With r2SCAN+rVV10, we obtain for Ba2CaAu3Bi4 (space group #115) a Vzz at the Ba nucleus of 3.57 ×10²¹ V/m², a Ba quadrupolar asymmetry parameter ηQ of 0.51, a magnitude of e²qQ/h at the Ba site of 20.4 MHz, a frequency of the uppermost Ba NQR line of 10.6 MHz, a Vzz at the Ca nucleus of -0.89 ×10²¹ V/m² and a Ca quadrupolar asymmetry parameter ηQ of 0.00.
Calculations on Mn on Ca's site in Ca8AsP3I4 (space group R-3m) (site 18h at 0.16 0.84 0.6) with r2SCAN+rVV10 with HSE06 band edges yield a (1+/0) donor level above the valence band of 0.34 eV and a (1+/0) donor level below the conduction band of 1.93 eV.
With r2SCAN+U, we obtain for Mg3MnO4 (space group #47) (at a temperature of 600 K) a third- to second-order force ratio F3/F2 in percent at classical thermal displacements of 19, a % of heat-carrying phonon scattering from 4ph processes of 14 and a 100 × κC/(κP + κC) of 9.
With r2SCAN+U, we obtain for Cs2KTiF6 (space group #71) a band gap pressure coefficient of -8.6 meV/GPa, a calculated ∂Eg/∂(ln V) of 0.34 eV, a calculated aV (lowest direct gap) of 0.34 eV, a logarithmic derivative of the magnetic moment with respect to volume of 0.02 and an incompressibility K of 39.1 GPa.
With r²SCAN, we obtain for K2PbO3 (space group #193) a Pb–O nearest-neighbor distance of 2.24 Å and a K–O nearest-neighbor distance of 2.60 Å.
Calculations on NaBa4Re3O12 (space group #229) with r²SCAN yield a ΔE_hull of 54 meV per atom, a crystal binding energy relative to isolated atoms of 5.70 eV/atom, a theoretical density of 8.14 g/cm^3 and a formation energy with SOC of -2.397 eV/atom.
With r2SCAN+rVV10, we obtain for SiN:H glass (50 at.% Si, 34 at.% N and 16 at.% H, 2.310 g/cc) (remark: a learned potential made the glass) a mean Z*_H of -0.37 e, a mean Z*_N of -2.74 e and a mean Z*_Si of 1.98 e.
Calculations on Te (space group #221) (pressurized to 3 GPa) with GGA-PBEsol yield a density of states within about 0.2 eV of the Fermi energy of 0.515 states/eV per atom and a Fermi velocity averaged over the Fermi surface of 16.76 10⁵ m/s.
With HSE06, we obtain for a (11-1) slab of Cd2Si2AsP3 (space group #5) (outermost layer P, subsurface Si, from the bulk band edges) a CBM depth below vacuum of 3.80 eV.
Calculations on Ba4Ir2O9 (space group #194) with r²SCAN yield an atomic volume of 16.6 Å^3/atom.
With r2SCAN+rVV10, we obtain for Y4SbSe3 (space group Cmmm) a real part of the dielectric function at 633 nm of -0.24 and an ε2 at 633 nm of 3.1.
Calculations on Pd6SnBi (space group #123) with r²SCAN yield a N(EF) of 0.38 per eV per atom.
Calculations on Ti4C2BiS (space group P-6m2) with r²SCAN yield a real part of the dielectric function at 633 nm of -1.1 and an ε2 at 633 nm of 18.
With r2SCAN+U, we obtain for TlBaVF6 (space group #156) a magnetic moment per atom of 0.22 μB/atom.
With HSE06, with r2SCAN's spin-orbit correction, we obtain for Ga2GeSe (space group #122) (wavelength: 940, thickness: 800, diameter: 10, bias: 2.8, gap: HSE06, bands: hse06) a calculated bandgap of the photodiode absorber of 1.19 eV.
Calculations on LiTl2RhCl6 (space group #164) with r2SCAN+rVV10 yield a modulus of elasticity in shear of 7.2 GPa, an elastic modulus (E) of 19.5 GPa, a Poisson's ratio (μ) of 0.35, a theoretical density of 5.13 g/cm^3, an incompressibility K of 20.8 GPa and a universal anisotropy index (5G_V/GR + KV/KR − 6) of 9.8.
With r²SCAN, we obtain for HfNi4Au (space group #216) a modulus of elasticity in shear of 98.2 GPa, an elastic modulus (E) of 255 GPa, a Poisson's ratio (μ) of 0.30, a theoretical density of 13.2 g/cm^3, an incompressibility K of 211 GPa and a universal anisotropy index (5G_V/GR + KV/KR − 6) of 0.05.
Calculations on MgH4C4O6 (space group #15) with r²SCAN yield an E_f of -1.16 eV/atom.
With PET-OMat (a learned potential that was trained on PBE), at its own relaxed structure and not DFT's, we obtain for cotunnite-type SrH2 an E_f of -0.54 eV/atom. In experiments on it, the formation enthalpy is -180.3 kJ/mol, or -0.6229 eV/atom (298 K).
With HSE06, we obtain for BS (space group #160) a calculated band gap of the monolayer of 3.86 eV.
With r2SCAN+U, we obtain for Ca2Fe2O5 (space group Fmmm) a magnetic moment per atom of 0.00 μB/atom.
Calculations on Cs2RbCdF5 (space group #71) with r²SCAN yield an atomic volume of 22.0 Å^3/atom.
With r2SCAN+U, we obtain for CaZnMn(AsO4)2(OH)·H2O (space group #1) a magnitude of e²qQ/h at the Zn site of 10.6 MHz, a frequency of the uppermost Zn NQR line of 2.97 MHz, a Vzz at the Mn nucleus of -3.73 ×10²¹ V/m², a Mn quadrupolar asymmetry parameter ηQ of 0.14, a magnitude of e²qQ/h at the Mn site of 29.8 MHz and a frequency of the uppermost Mn NQR line of 8.89 MHz.
With HSEsol, we obtain for chalcopyrite CdGeP2 an ε∞ of 9.98, a frequency of the lowest Γ-point optical mode of 67 cm⁻¹ and a max. Gamma-point phonon frequency (incl. LO/TO splitting) of 414 cm⁻¹. When it is measured, the electronic permittivity is 9.85 (chalcopyrite).
With r²SCAN, we obtain for Hf2ON2 (space group #1) a density of states effective mass for electrons of 0.67 m0, a Nc at 300 K of 1.4e+19 cm⁻³, an energy offset of the second conduction band from the first of 0.64 eV, an effective mass of a hole (m*h) of 1.7 m0, a mdh* of 3.0 m0 and an effective density of states in the valence band at 300 K of 1.3e+20 cm⁻³.
Calculations on Li5Si2B12 (space group #8) with a learned potential, on a structure that the potential relaxed and DFT didn't yield a volume after relaxation with a machine-learning interatomic potential instead of DFT of 10.39 Å^3/atom, an E_f (MLIP energy and geometry, not DFT-relaxed) of -0.161 eV/atom and a MLP-predicted formation energy with respect to competing phases for a structure relaxed by the MLP only, without DFT of 78 meV per atom.
Calculations on orthorhombic perovskite NaSbO3 with r²SCAN yield an E_f of -1.74 eV/atom.
Calculations on Ag2Te3 (space group #166) with r2SCAN+rVV10 yield a real part of the dielectric function at 633 nm of -20 and an ε2 at 633 nm of 15.
With r2SCAN+rVV10, we obtain for BaGa2As2 (space group #14) a Pugh's ratio B/G of 1.62, a longitudinal acoustic velocity of 3.85 km s⁻¹, a transverse sound velocity of 2.24 km s⁻¹, an average sound speed v_avg of 2.48 km s⁻¹, a characteristic Debye temperature Θ of 251 K and a minimum lattice thermal conductivity of 0.54 W m-1 K-1.
Calculations on BaIn4 (space group P-1) with r²SCAN yield a ħω_p of 3.47 eV, a square root of the mean-square Fermi velocity of 6.84 ×10⁵ m/s, a bulk resistivity × electron mean free path of 30.1 ×10⁻¹⁶ Ω m², a minimum plasma frequency of 2.54 eV, a maximum plasma frequency of 4.10 eV and a ρ0λ along the best axis of 22.9 ×10⁻¹⁶ Ω m².
Calculations on a neutral vacancy on the antimony sublattice in Ti5CuSb3 (space group #193) (Sb-rich conditions) with r²SCAN yield a ΔEf without atomic relaxation of 4.13 eV.
With r²SCAN, we obtain for ZrTi6Ge4 (space group #166) a ρλ product along the least favorable axis of 70.3 ×10⁻¹⁶ Ω m² and a current spin polarisation P of -5 %.